First-principles data

r²SCAN+rVV10 predicts that CuHg3AlO5 [P21/c] has a D$_{calc}$ of 9.45 g/cm3, a decomposition energy ΔE$_d$ (compound minus competing phases) of 43 meV per atom and a cohesion energy of 3.62 eV per atom.

PET-MAD-S 1.6+D3(BJ) (machine-learned potential) gives NaKFrSb [P$\bar{3}$m1] (cell parameters taken from FrRbNaSb) an incompressibility of 10 GPa.

r²SCAN+D3(BJ) gives a nanosheet of ZrGeSeTe$_3$ [Cmc2$_1$] (1-layer) a cleavage energy of 0.4 J/m^2.

DFT-r2SCAN predicts that Ru3Rh3Pt [P63/m] has a ΔH$_f$ of 0.0 eV per atom.

DFT-r2SCAN predicts that BaSrLaBiO6 [Pc] has a calculated smallest direct gap including spin–orbit coupling (SOC) of 2.93 eV.

DFT-r2SCAN predicts that SnCa$_2$O$_4$ [Cmce] has an a-axis electron effective mass of 0.38 mₑ, an electron effective mass along [001] of 0.42 mₑ and an effective mass of electrons along the crystallographic b axis of 0.55 mₑ.

DFT-r2SCAN gives kappa-Mo$_4$Hf$_9$Si a mean Hf Bader volume of 18.3 Å³, a mean Mo Bader volume of 22.4 Å³ and a mean Si Bader volume of 25.0 Å³.

DFT-r2SCAN predicts that Sn$_4$Au$_3$RhLa$_2$ [P$\bar{4}$m2] has an unscreened Drude plasma energy of 4.20 eV, a minimum unscreened plasma energy over polarizations of 3.47 eV, an energy of the lowest plasmon mode of 11.99 eV, a negative of the ratio of the real to the imaginary part of the permittivity at 633 nm of 0.08, a fraction of incident sunlight absorbed by an opaque specimen of 42 % and a luminous transmittance of a 10 nm thick film of 27 %.

DFT-r2SCAN predicts that Cu$_6$Gd [Pnma] has a volume per atom of 14 Å³ per atom.

PBEsol+U predicts that CuBa$_2$O$_3$ [Immm] has a frequency of the strongest IR mode of 284 cm-1, an integrated molar absorption coefficient of the strongest IR band of 1042 km/mol, a sum of IR intensities of 3688 km/mol and a highest LO frequency of the IR-active modes of 521 cm-1.

r²SCAN+rVV10 predicts that In$_3$BiTe$_6$ [P2$_1$/c] has a ΔH$_f$ of -0.4 eV per atom.

DFT-r2SCAN gives CsPt(SO4)2 [P-1] a Weiss temperature of -11 K.

DFT-r2SCAN gives CaPt5 [P6/mmm] a ρλ figure of merit along the worst transport axis of 14.7 ×10⁻¹⁶ Ω m².

DFT-r2SCAN gives the RuNi$_3$Sc$_4$ (104) surface [P4/mmm] (remark: on (104), S next to Ru and Sc, H to Sc) a ΔE‡_diss(H$_2$S*, r²SCAN) of 0.00 eV.

r²SCAN+U predicts that a randomly substituted solid solution of CaV$_{0.25}$Mo$_{0.75}$O$_3$ [Pnma] has a ΔE$_{mix}$ of 8.4 meV per atom, a regular-solution interaction parameter of 0.225 eV per shared site, a D$_{calc}$ of 4.89 g/cm3 and a relative volume of mixing ΔV$_{mix}$/V$_{Vegard}$ of 0.4 %.

DFT-r2SCAN gives Li$_2$Sn(OH)$_6$·2H$_2$O [P2$_1$/c] an elastic stiffness constant C$_{11}$ of 72.9 GPa, an elastic stiffness constant C$_{12}$ of 21.6 GPa, an elastic stiffness constant C$_{13}$ of 28.3 GPa, an elastic stiffness constant C$_{22}$ of 44.6 GPa, an elastic stiffness constant C$_{23}$ of 23.7 GPa and an elastic stiffness constant C$_{33}$ of 74.2 GPa.

HSE06 with spin–orbit coupling gives holes in Ag3AsS4 [P-43n] a max. power factor/τ (T = 300 K) of 26 ×10¹⁰ W/(m K² s), a max. power factor/τ (T = 600 K) of 50 ×10¹⁰ W/(m K² s) and a max. power factor/τ (T = 900 K) of 61 ×10¹⁰ W/(m K² s).

r²SCAN+rVV10 with HSE06 band edges predicts that a Cu interstitial (Cu$_{i}$) in CuBiO$_2$ [P2$_1$/m] (growth conditions most conducive to defect formation) has a formation energy at the VBM for charge state +1 of 0.58 eV and a formation energy at the VBM for charge state -1 of 3.32 eV.

r²SCAN+rVV10 gives Cd$_2$LaCsCl$_8$ [P$\bar{1}$] an electric field gradient (EFG) V$_{zz}$ at cesium nuclei of -8.59 ×10²¹ V/m², an EFG asymmetry parameter η at the Cs site of 0.68, a magnitude of the Cs quadrupole coupling constant of 0.712 MHz, a Cs NQR frequency ν$_{NQR}$ (highest line) of 0.145 MHz, an electric field gradient (EFG) V$_{zz}$ at lanthanum nuclei of -7.99 ×10²¹ V/m² and an EFG asymmetry parameter η at the La site of 0.56.

r²SCAN+U gives MnZnAg$_2$O$_4$ [P2/m] a minimum Mn–O interatomic distance of 1.90 angstrom, a minimum Zn–O interatomic distance of 2.05 angstrom and a minimum Ag–O interatomic distance of 2.08 angstrom.

DFT-r2SCAN predicts that PaCe$_2$Sr$_3$N$_6$ [C2/m] has a ρλ figure of merit along the worst transport axis of 105 ×10⁻¹⁶ Ω m² and a transport spin polarization P$_t$ of 96 %.

DFT-HSE06 predicts that CuNaS$_2$ [Cccm] has a calculated band gap of 1.0 eV.

OFR2 predicts that Al$_3$Ru$_2$Ca [P4/mmm] has a ΔH$_f$ of -0.5 eV per atom.

r²SCAN+U gives ordered Ba$_{0.2}$Sr$_{0.8}$MoO$_3$ [P4/mmm] a net magnetic moment μ of 0.0 μB/atom.